Calculated properties

Compound	Symmetry	System	Method	Remark	Result
silicon(IV) oxide	Cmc2_1	holes	HSE06 with spin–orbit coupling	The holes are so heavy that they may hop rather than move in bands, which the calculation assumes	highest power factor over relaxation time (300 K) 5.1 ×10¹⁰ W/(m K² s); highest power factor over relaxation time (600 K) 6.6 ×10¹⁰ W/(m K² s); highest power factor over relaxation time (900 K) 7.3 ×10¹⁰ W/(m K² s)
ordered Ge0.3125Si0.6875	P1	free carriers (electrons)	r2SCAN with spin–orbit coupling	The undoped crystal's own electrons and holes change the coefficient by 10 μV/K or more up to 10¹⁹ per cm³ at 900 K, and the second set's often at heavier doping and lower temperature too. Those values hang on the gap, and on giving electrons and holes the same relaxation time. r2SCAN usually makes a gap too narrow. HSE06 gives these bands a gap of 1.03 eV	highest power factor over relaxation time (300 K) 16 ×10¹⁰ W/(m K² s); highest power factor over relaxation time (600 K) 36 ×10¹⁰ W/(m K² s); highest power factor over relaxation time (900 K) 58 ×10¹⁰ W/(m K² s)
pekovite (SrSi2B2O8)	-	holes	HSE06 with spin–orbit coupling	The holes are so heavy that they may hop rather than move in bands, which the calculation assumes	highest power factor over relaxation time (300 K) 5.9 ×10¹⁰ W/(m K² s); highest power factor over relaxation time (600 K) 7.9 ×10¹⁰ W/(m K² s); highest power factor over relaxation time (900 K) 8.5 ×10¹⁰ W/(m K² s)
K3AuSe2	R-3c	holes	HSE06 with spin–orbit coupling	-	highest power factor over relaxation time (300 K) 9.7 ×10¹⁰ W/(m K² s); highest power factor over relaxation time (600 K) 10 ×10¹⁰ W/(m K² s); highest power factor over relaxation time (900 K) 10 ×10¹⁰ W/(m K² s)
silver indium ditelluride	P-4m2	holes	r2SCAN with spin–orbit coupling	The undoped crystal's own electrons and holes change the coefficient by 10 μV/K or more up to 10¹⁸ per cm³ at 300 K, up to 10¹⁹ at 600 K and up to 10²⁰ at 900 K, and the second set's often at heavier doping and lower temperature too. Those values, of which some even have their sign reversed, hang on the gap, and on giving electrons and holes the same relaxation time. r2SCAN usually makes a gap too narrow. HSE06 gives these bands a gap of 0.45 eV	highest power factor over relaxation time (300 K) 5.1 ×10¹⁰ W/(m K² s); highest power factor over relaxation time (600 K) 21 ×10¹⁰ W/(m K² s); highest power factor over relaxation time (900 K) 44 ×10¹⁰ W/(m K² s)
huntite-type dysprosium aluminoborate	-	holes	r2SCAN with spin–orbit coupling	The holes are so heavy that they may hop rather than move in bands, which the calculation assumes	highest power factor over relaxation time (300 K) 2.8 ×10¹⁰ W/(m K² s); highest power factor over relaxation time (600 K) 4.5 ×10¹⁰ W/(m K² s); highest power factor over relaxation time (900 K) 8.3 ×10¹⁰ W/(m K² s)
beryllium diphosphide	P4_12_12	free carriers (electrons)	HSE06 with spin–orbit coupling	-	highest power factor over relaxation time (300 K) 8.4 ×10¹⁰ W/(m K² s); highest power factor over relaxation time (600 K) 17 ×10¹⁰ W/(m K² s); highest power factor over relaxation time (900 K) 27 ×10¹⁰ W/(m K² s)
Cu2CdSiS4	I-42m	electrons	HSE06 with spin–orbit coupling	-	highest power factor over relaxation time (300 K) 1.9 ×10¹⁰ W/(m K² s); highest power factor over relaxation time (600 K) 5.2 ×10¹⁰ W/(m K² s); highest power factor over relaxation time (900 K) 13 ×10¹⁰ W/(m K² s)
GeSbTe3	R-3	holes	r2SCAN with spin–orbit coupling	The undoped crystal's own electrons and holes change the coefficient by 10 μV/K or more up to 10¹⁸ per cm³ at 300 K, up to 10¹⁹ at 600 K and up to 10²⁰ at 900 K, and the second set's often at heavier doping and lower temperature too. Those values, of which some even have their sign reversed, hang on the gap, and on giving electrons and holes the same relaxation time. r2SCAN usually makes a gap too narrow. HSE06 gives these bands a gap of 0.34 eV	highest power factor over relaxation time (300 K) 12 ×10¹⁰ W/(m K² s); highest power factor over relaxation time (600 K) 27 ×10¹⁰ W/(m K² s); highest power factor over relaxation time (900 K) 42 ×10¹⁰ W/(m K² s)
BiMgO3	P2_1/c	free carriers (electrons)	HSE06 with spin–orbit coupling	-	highest power factor over relaxation time (with a coefficient of at least 100 microvolt per K, 300 K) 5.0 ×10¹⁰ W/(m K² s)
Ge3N4	P31c	electrons	HSE06 with spin–orbit coupling	-	highest power factor over relaxation time (300 K) 2.1 ×10¹⁰ W/(m K² s); highest power factor over relaxation time (600 K) 5.9 ×10¹⁰ W/(m K² s); highest power factor over relaxation time (900 K) 11 ×10¹⁰ W/(m K² s)
Sr6SeS5	C2/m	electrons	HSE06 with spin–orbit coupling	-	highest power factor over relaxation time (300 K) 10 ×10¹⁰ W/(m K² s); highest power factor over relaxation time (600 K) 28 ×10¹⁰ W/(m K² s); highest power factor over relaxation time (900 K) 49 ×10¹⁰ W/(m K² s)
praseodymium oxide bromide	P4/nmm	free carriers (electrons)	hybrid DFT (HSE06)	-	highest power factor over relaxation time (300 K) 33 ×10¹⁰ W/(m K² s); highest power factor over relaxation time (600 K) 83 ×10¹⁰ W/(m K² s); highest power factor over relaxation time (900 K) 120 ×10¹⁰ W/(m K² s)
ZnTa2N4	Fd-3m	free carriers (electrons)	HSE06 with spin–orbit coupling	-	highest power factor over relaxation time (300 K) 4.0 ×10¹⁰ W/(m K² s); highest power factor over relaxation time (600 K) 11 ×10¹⁰ W/(m K² s); highest power factor over relaxation time (900 K) 20 ×10¹⁰ W/(m K² s)
Hf2TiS6	C2/m	electrons	HSE06 with spin–orbit coupling	-	highest power factor over relaxation time (300 K) 23 ×10¹⁰ W/(m K² s); highest power factor over relaxation time (600 K) 48 ×10¹⁰ W/(m K² s); highest power factor over relaxation time (900 K) 65 ×10¹⁰ W/(m K² s)
thallous tetrafluoroborate	Pnma	holes	HSE06 with spin–orbit coupling	The holes are so heavy that they may hop rather than move in bands, which the calculation assumes	highest power factor over relaxation time (300 K) 13 ×10¹⁰ W/(m K² s); highest power factor over relaxation time (600 K) 23 ×10¹⁰ W/(m K² s); highest power factor over relaxation time (900 K) 27 ×10¹⁰ W/(m K² s)
Cu2HfSe3	C2/m	free carriers (electrons)	HSE06 with spin–orbit coupling	-	highest power factor over relaxation time (with a coefficient of at least 100 microvolt per K, 300 K) 6.4 ×10¹⁰ W/(m K² s)
chalcopyrite lithium selenoindate	-	holes	HSE06 with spin–orbit coupling	-	highest power factor over relaxation time (300 K) 8.3 ×10¹⁰ W/(m K² s); highest power factor over relaxation time (600 K) 25 ×10¹⁰ W/(m K² s); highest power factor over relaxation time (900 K) 44 ×10¹⁰ W/(m K² s)
Bi2ZnO4	C2/m	free carriers (electrons)	r2SCAN with spin–orbit coupling	-	highest power factor over relaxation time (with a coefficient of at least 100 microvolt per K, 900 K) 27 ×10¹⁰ W/(m K² s)
In2Te2Se	Cc	holes	r2SCAN with spin–orbit coupling	-	highest power factor over relaxation time (with a coefficient of at least 100 microvolt per K, 300 K) 5.4 ×10¹⁰ W/(m K² s)
Zn2SnF6	P-31m	holes	HSE06 with spin–orbit coupling	-	highest power factor over relaxation time (300 K) 8.4 ×10¹⁰ W/(m K² s); highest power factor over relaxation time (600 K) 23 ×10¹⁰ W/(m K² s); highest power factor over relaxation time (900 K) 38 ×10¹⁰ W/(m K² s)
Ag2HgSnSeS3	Cm	holes	r2SCAN with spin–orbit coupling	The undoped crystal's own electrons and holes change the coefficient by 10 μV/K or more up to 10¹⁸ per cm³ at 300 K, up to 10¹⁹ at 600 K and up to 10²⁰ at 900 K, and the second set's often at heavier doping and lower temperature too. Those values, of which some even have their sign reversed, hang on the gap, and on giving electrons and holes the same relaxation time. r2SCAN usually makes a gap too narrow. HSE06 gives these bands a gap of 0.83 eV	highest power factor over relaxation time (with a coefficient of at least 100 microvolt per K, 300 K) 14 ×10¹⁰ W/(m K² s)
Rb2Zn3S4	Ibam	free carriers (electrons)	HSE06 with spin–orbit coupling	-	highest power factor over relaxation time (300 K) 2.1 ×10¹⁰ W/(m K² s); highest power factor over relaxation time (600 K) 5.8 ×10¹⁰ W/(m K² s); highest power factor over relaxation time (900 K) 11 ×10¹⁰ W/(m K² s)
WTe2	R3m	holes	HSE06 with spin–orbit coupling	-	highest power factor over relaxation time (300 K) 7.3 ×10¹⁰ W/(m K² s); highest power factor over relaxation time (600 K) 14 ×10¹⁰ W/(m K² s); highest power factor over relaxation time (900 K) 23 ×10¹⁰ W/(m K² s)
CaAg2SiTe4	I-42m	holes	r2SCAN with spin–orbit coupling	-	highest power factor over relaxation time (with a coefficient of at least 100 microvolt per K, 300 K) 8.9 ×10¹⁰ W/(m K² s)
ZnAlAsS	R3m	free carriers (electrons)	HSE06 with spin–orbit coupling	-	highest power factor over relaxation time (with a coefficient of at least 100 microvolt per K, 300 K) 1.8 ×10¹⁰ W/(m K² s); highest power factor over relaxation time (with a coefficient of at least 100 microvolt per K, 600 K) 5.4 ×10¹⁰ W/(m K² s)
Ca5SeS4	C2/m	electrons	HSE06 with spin–orbit coupling	-	highest power factor over relaxation time (300 K) 10 ×10¹⁰ W/(m K² s); highest power factor over relaxation time (600 K) 30 ×10¹⁰ W/(m K² s); highest power factor over relaxation time (900 K) 54 ×10¹⁰ W/(m K² s)
CuAu-ordered CuAlSe2	P-4m2	holes	r2SCAN with spin–orbit coupling	-	highest power factor over relaxation time (300 K) 11 ×10¹⁰ W/(m K² s); highest power factor over relaxation time (600 K) 33 ×10¹⁰ W/(m K² s); highest power factor over relaxation time (900 K) 60 ×10¹⁰ W/(m K² s)
Rb2Bi2(SeO3)3F2	Cm	free carriers (electrons)	HSE06 with spin–orbit coupling	-	highest power factor over relaxation time (with a coefficient of at least 100 microvolt per K, 300 K) 3.6 ×10¹⁰ W/(m K² s)
SrAg2F8	I422	holes	HSE06 with spin–orbit coupling	-	highest power factor over relaxation time (300 K) 8.3 ×10¹⁰ W/(m K² s); highest power factor over relaxation time (600 K) 19 ×10¹⁰ W/(m K² s); highest power factor over relaxation time (900 K) 22 ×10¹⁰ W/(m K² s)
Cu2WTe4	I-42m	free carriers (electrons)	r2SCAN with spin–orbit coupling	The undoped crystal's own electrons and holes change the coefficient by 10 μV/K or more up to 10¹⁸ per cm³ at 600 K and up to 10¹⁹ at 900 K, and the second set's often at heavier doping and lower temperature too. Those values, of which some even have their sign reversed, hang on the gap, and on giving electrons and holes the same relaxation time. r2SCAN usually makes a gap too narrow. HSE06 gives these bands a gap of 0.95 eV	highest power factor over relaxation time (300 K) 13 ×10¹⁰ W/(m K² s); highest power factor over relaxation time (600 K) 32 ×10¹⁰ W/(m K² s); highest power factor over relaxation time (900 K) 41 ×10¹⁰ W/(m K² s)
AlGeSe	R-3m	holes	r2SCAN with spin–orbit coupling	The undoped crystal's own electrons and holes change the coefficient by 10 μV/K or more up to 10¹⁸ per cm³ at 900 K, and the second set's often at heavier doping and lower temperature too. Those values hang on the gap, and on giving electrons and holes the same relaxation time. r2SCAN usually makes a gap too narrow. HSE06 gives these bands a gap of 1.27 eV	highest power factor over relaxation time (300 K) 4.3 ×10¹⁰ W/(m K² s); highest power factor over relaxation time (600 K) 12 ×10¹⁰ W/(m K² s); highest power factor over relaxation time (900 K) 21 ×10¹⁰ W/(m K² s)